First-principles data

With HSE06 hybrid DFT, we obtain for Ba$_{2}$CoZnN in #123 a unit cell volume (Z = 1) of 118.0 Å³. With EAM (force field), we obtain for W$_{4}$Cu in #139 (remark: doubtful: it relaxed to a cell whose proportions differ from the given one's by over 8%) a unit cell volume of 153.6 Å³ and a number of atoms in the cell of 10. Calculations on RbCdIrBr$_{4}$Cl$_{2}$ in #5 with HSE06 hybrid DFT yield a cell volume V (18 atoms) of 602.4 Å³. Calculations on fcc Fe in Fm-3m with BLYP (remark: not the ground state; doubtful: the cell isn't fully relaxed) yield a conventional cell volume of 44.67 Å³ and a number of atoms in the cell of 4. With r2SCAN+U, we obtain for Ni$_{7}$O$_{8}$ in #164 a cell volume of 425.7 Å³, a number of formula units Z of 3 and a volume per atom of 9.460 Å³. Calculations on W$_{2}$CoNi in #47 with DFT (PBE) yield a volume of the conventional unit cell (4 atoms) of 53.14 Å³. Calculations on scandium monogermanide (ScGe) in #141 with DFT (PBEsol) yield a cell volume (16 atoms) of 297.0 Å³ and a volume per atom of 18.56 Å³. Calculations on half-Heusler HoNiSb with BLYP yield a unit cell volume (Z = 4) of 267.8 Å³.